Simulation summary

compound	symmetry	functional	volume of the conventional unit cell (Z = 2) [Å³]	volume per atom [Å³]
BiSc4Te3	P63/mmc, hexagonal	DFT (r2SCAN)	417.6	26.10
6H-perovskite Ba3LuRu2O9	-	DFT (r2SCAN)	429.3	14.31